Computed values

We ran r2SCAN + SOC on conduction electrons in lead zirconium oxide (PbZrO3) (space group Pbam) and found that its (S²σ/τ)_max at room temperature is 4.8 ×10¹⁰ W/(m K² s), its (S²σ/τ)_max at T = 600 K is 13 ×10¹⁰ W/(m K² s) and its (S²σ/τ)_max at T = 900 K is 22 ×10¹⁰ W/(m K² s).
We ran HSE06 + SOC on conduction electrons in ytterbium magnesium nickel hydride (YbMgNiH4) (space group P213) and found that its (S²σ/τ)_max at room temperature is 32 ×10¹⁰ W/(m K² s), its (S²σ/τ)_max at T = 600 K is 55 ×10¹⁰ W/(m K² s) and its (S²σ/τ)_max at T = 900 K is 64 ×10¹⁰ W/(m K² s).
When free holes in bismuth indium selenide (BiInSe2) (space group C2/m) is calculated with HSE06 + SOC, the (S²σ/τ)_max at room temperature is 2.1 ×10¹⁰ W/(m K² s), the (S²σ/τ)_max at T = 600 K is 6.0 ×10¹⁰ W/(m K² s) and the (S²σ/τ)_max at T = 900 K is 9.0 ×10¹⁰ W/(m K² s).
We ran HSE06 + SOC on electrons in Th3Sb4 (space group I-43d) and found that its (S²σ/τ)_max at room temperature is 3.9 ×10¹⁰ W/(m K² s), its (S²σ/τ)_max at T = 600 K is 14 ×10¹⁰ W/(m K² s) and its (S²σ/τ)_max at T = 900 K is 29 ×10¹⁰ W/(m K² s).
We ran r2SCAN + SOC on conduction electrons in zirconium phosphide (ZrP2) (space group Pnma) (remark: The undoped crystal's own electrons and holes change the coefficient by 10 μV/K or more up to 10²¹ per cm³ at 300 K, up to 10²¹ at 600 K and up to 10²¹ at 900 K, and the second set's often at heavier doping and lower temperature too. Those values hang on the overlap, and on giving electrons and holes the same relaxation time. r2SCAN can close a real gap. HSE06 gives these bands no gap) and found that its (S²σ/τ)_max at room temperature is 0.66 ×10¹⁰ W/(m K² s), its (S²σ/τ)_max at T = 600 K is 3.8 ×10¹⁰ W/(m K² s) and its (S²σ/τ)_max at T = 900 K is 9.1 ×10¹⁰ W/(m K² s).
When electrons in MgSn2F6 (space group P21/c) is calculated with HSE06 + SOC, the (S²σ/τ)_max at room temperature is 8.7 ×10¹⁰ W/(m K² s), the (S²σ/τ)_max at T = 600 K is 24 ×10¹⁰ W/(m K² s) and the (S²σ/τ)_max at T = 900 K is 36 ×10¹⁰ W/(m K² s).
When free holes in lanthanum gallium oxide (LaGaO3) (space group Imma) is calculated with r2SCAN + SOC, the (S²σ/τ)_max at room temperature is 50 ×10¹⁰ W/(m K² s), the (S²σ/τ)_max at T = 600 K is 76 ×10¹⁰ W/(m K² s) and the (S²σ/τ)_max at T = 900 K is 85 ×10¹⁰ W/(m K² s).
We ran r2SCAN + SOC on free holes in bismuth gallium sulfide (BiGaS3) (space group Ama2) and found that its (S²σ/τ)_max at room temperature is 14 ×10¹⁰ W/(m K² s), its (S²σ/τ)_max at T = 600 K is 26 ×10¹⁰ W/(m K² s) and its (S²σ/τ)_max at T = 900 K is 36 ×10¹⁰ W/(m K² s).